Calculated properties

Q: What does r2SCAN give for titanium silicocarbide (P6$_{3}$/mmc, no. 194)?
A: The mean ε2 over 800–2500 nm (interband only, no Drude term) is 23.

Q: What does r2SCAN give for Ba$_{2}$GeSi (Amm2, no. 38)?
A: The mean ε2 over 800–2500 nm (interband only, no Drude term) is 8.7.